Simulation summary

* HfV3P2 (I4mm): HSE12s cell volume (12 atoms) 165.0 Å³, volume per atom 13.75 Å³
* cubic Cs2MoCl6 (Fm-3m): r2SCAN+U+rVV10 unit-cell volume (36 atoms) 1060 Å³, volume per atom 29.45 Å³